Simulation summary

Q: What does r2SCAN give for PbZrO3 (R-3c, No. 167)?
A: The r2SCAN gap without the coupling is 3.20 eV.

Q: What does r2SCAN give for KHS3 (P21)?
A: The r2SCAN gap without the coupling is 2.02 eV.

Task: estimate the r2SCAN result for Ag2HgCl4 (I-4).
Answer: r2SCAN gap without the coupling 1.09 eV

Task: estimate the r2SCAN result for ordered Mg0.5Cd0.5S (P3m1, No. 156).
Answer: r2SCAN gap without the coupling 2.49 eV